tetragonal Ba2CoNaN (barium cobalt sodium nitride) in P4/mmm / DFT (LDA) / conventional cell volume (5 atoms) 116.0 Å³
orthorhombic AgCuS (silver copper sulfide) in Ima2 / vdW-DF-cx / conventional cell volume 453.1 Å³ / number of formula units Z 8
monoclinic intermetallic NiAg2CuIr3 in Cm / DFT-PBEsol / conventional cell volume (Z = 2) 193.9 Å³
VFeSb in F-43m / MACE-MPA-0 (machine-learned potential) / conventional cell volume 194.4 Å³ / number of atoms in the cell 12 / volume per atom 16.20 Å³
tetragonal NbNiGe (niobium nickel germanide) in P4/nmm / MACE-MPA-0 (machine-learned potential) / conventional cell volume (Z = 2) 87.90 Å³ / volume per atom 14.65 Å³
rhombohedral Pt2SnSb2Te6 in R3m / rev-vdW-DF2 / conventional cell volume (hexagonal axes) 911.9 Å³ / number of atoms in the cell 33
rhombohedral LiSr2O2Br in R-3m / DFT-PBEsol / conventional cell volume (hexagonal axes, 18 atoms) 386.0 Å³ / volume per atom 21.44 Å³
Fe2Pt3Ni3 in Pmm2 / DFT-PBEsol / conventional cell volume (Z = 1) 100.9 Å³
orthorhombic MgO2 (magnesium oxide) in Pnnm / r²SCAN+rVV10 / conventional cell volume 57.00 Å³ / number of atoms in the cell 6 / volume per atom 9.500 Å³
orthorhombic CsBF4 in Pnma / DFT-HSE06 / conventional cell volume (24 atoms) 449.1 Å³
hexagonal intermetallic Zr2CuZn3 in P6/mmm / DFT-PBE / conventional cell volume (Z = 2) 202.8 Å³
tetragonal intermetallic Nb3Ni2 in I4/mmm / DFT-r2SCAN / conventional cell volume 151.1 Å³ / number of formula units Z 2 / volume per atom 15.11 Å³
trigonal Al3PAs2 in P3m1 / DFT-PBEsol / conventional cell volume 132.1 Å³ / number of atoms in the cell 6
HfCo8 in I4/mmm / DFT-PBEsol / conventional cell volume 204.5 Å³ / number of formula units Z 2
orthorhombic NiPtGeSi in Pmn2_1 / DFT-PBEsol / conventional cell volume (8 atoms) 112.6 Å³ / volume per atom 14.08 Å³
bixbyite In2O3 / revPBE / conventional cell volume 1110 Å³ / number of atoms in the cell 80
BaMn2V2O8 in I41/acd / r²SCAN+U / conventional cell volume 1376 Å³ / number of formula units Z 8
monoclinic Ti2La2O5Se2 in C2/m / DFT-r2SCAN / conventional cell volume 378.8 Å³ / number of atoms in the cell 22 / volume per atom 17.22 Å³
rock-salt SrO in Fm-3m / PBE+D3 / conventional cell volume 138.0 Å³ / number of formula units Z 4
MnFeAl4 in Cmmm / DFT-r2SCAN / conventional cell volume (Z = 2) 164.2 Å³
monoclinic GaTaSeCl4 in C2 / vdW-DF2 / conventional cell volume 417.7 Å³ / number of atoms in the cell 14
cubic intermetallic YPt2Sn in Fm-3m / PET-MAD-S 1.6 (machine-learned potential) / conventional cell volume 313.1 Å³ / number of formula units Z 4
tetragonal Hg2GeS4 in I-4 / r²SCAN+rVV10 / conventional cell volume 326.1 Å³ / number of formula units Z 2
tetragonal Tb2O2Te in I4/mmm / DFT-PBEsol / conventional cell volume 186.8 Å³ / number of atoms in the cell 10 / volume per atom 18.68 Å³